Calculated properties

[r2SCAN with HSE06 band edges] Al7FO16Sr6 in I-42d, interstitial oxygen: unpaired electrons (charge +1) = 1, unpaired electrons (charge 0) = 0.00, unpaired electrons (charge -1) = 1, unpaired electrons (charge -2) = 0.00
[HSE06] ordered Hf0.5Zr0.5O2 in Pc, hafnium vacancy next to silicon on the hafnium site, an ordered alloy (remark: the host may rearrange around Si_Hf–v_Hf(0); v_Hf(0) can rearrange into a lower defect; the host may rearrange around v_Hf(0); v_Hf can rearrange into a lower defect): binding energy (positive if they attract) (between neutral defects) = 1.26 eV
[LC-ωPBE] ilmenite nickel titanate, on the r2SCAN+U structure: calculated band gap = 9.57 eV
[r²SCAN] MgZrSn in Pnma: permittivity at 633 nm (ε1) = 4.8, permittivity at 633 nm (ε2) = 18
[r2SCAN with HSE06 band edges] BaSrCu2Se2F2 in P4mm, interstitial H, in the growth that favours it most: formation energy with Fermi level at valence band top (charge +1) = 1.23 eV, formation energy with Fermi level at valence band top (charge -1) = 3.52 eV
[PBEsol, with HSE06's band energies] zinc-blende ZnSe in F-43m: ambipolar mobility = 146 cm²/(V s)
[r2SCAN shifted to the HSE06 gap] U2SiO8·2H2O in Fddd: refractive index at long wavelengths = 1.76, electronic permittivity = 3.10, refractive index at 589 nm = 1.80, birefringence at long wavelengths = 0.155, birefringence at 589 nm = 0.155, Abbe number = 28
[MACE-MPA-0 (machine-learned potential)] In5Ni2Zr in I4/mmm: volume = 19.3 Å³ per atom
[r²SCAN] Li3MnN3Sr in R-3, (10-11)-oriented surface, top layer Li, then N: surface energy = 1.11 J/m²
[r²SCAN] sodium thioarsenite (Na3AsS3) in P213: largest shear thickness coupling k2 = 0.7 %, largest clamped film e31f = 0.10 C/m², largest harvesting figure = 0.11 GPa
[r²SCAN] B20 ruthenium monosilicide: density = 8.24 g/cm³, energy above competing phases = -77 meV/atom, cohesive energy = 6.14 eV/atom [measured: density 8.25 g/cm³ (FeSi type)]
[r2SCAN+U] ClH2NpO2 in P21/m: net moment = 0.00 μB per atom